First-principles data

When HfNbS$_4$ (P$\bar{3}$m1) (+2.4% uniaxial strain along [1-100]) is calculated with r²SCAN+rVV10, the theoretical bandgap energy is 0.0 eV. We ran revTPSS on SbSe2 (P-3m1) and found that its theoretical bandgap energy is 0.0 eV. When elemental silicon (Si) (C2/m) (+4.5% biaxial strain in the (001) plane) is calculated with B3LYP, the theoretical bandgap energy is 1.1 eV. In experiments on unstrained Si (cubic, Fd-3m), the band gap is 1.11 eV. When Ca$_2$Ga$_2$O$_5$ (Ima2) (-1% biaxial strain in the (001) plane) is calculated with evGW0@r²SCAN, the theoretical bandgap energy is 4.7 eV. When Mg$_4$ZnCdS$_6$ (C2/m) (at 10 GPa) is calculated with DD-RSH-CAM, the theoretical bandgap energy is 3.3 eV. We ran r2SCAN meta-GGA on BaSbO$_2$Cl (Cmcm) and found that its theoretical bandgap energy is 3.3 eV. When C$_8$H$_{18}$N$_2$O$_4$ (C2/m) is calculated with HSE06 hybrid DFT, the theoretical bandgap energy is 6.7 eV. We ran DFT-LDA on GaAl$_3$P$_3$Sb (Cm) and found that its theoretical bandgap energy is 0.0 eV.